ZnSnN$_2$ (zinc tin nitride) (P3m1) by PET-MAD-S 1.6+D3(BJ) (machine-learned potential) → cell volume V (Z = 1) 53.66 Å³, volume per atom 13.41 Å³
Zn$_3$Fe (I4/mmm) by PBEsol → cell volume V (Z = 4) 200.1 Å³
AlSb (aluminium antimonide) (R$\bar{3}$m) by LDA+SOC → cell volume V (hexagonal axes) 132.5 Å³, number of formula units Z 3
Ga$_4$Mn$_2$Sc (I4/mmm) by r²SCAN → cell volume V 218.0 Å³, number of formula units Z 2
ordered Hf$_{0.5}$Ti$_{0.5}$O$_2$ (P2$_1$) by MACE-MPA-0+D3(BJ) (machine-learned potential) → cell volume V 126.8 Å³, number of atoms in the cell 12
Fe$_9$Ca$_4$O$_{17}$ (C2) by PBE+U → cell volume V (Z = 2) 730.2 Å³
TiW2O6 (Fdd2) by r2SCAN+U → cell volume V (72 atoms) 906.5 Å³
Al$_3$Mo$_2$ (P4/m) by PBEsol → cell volume V (10 atoms) 149.5 Å³, volume per atom 14.95 Å³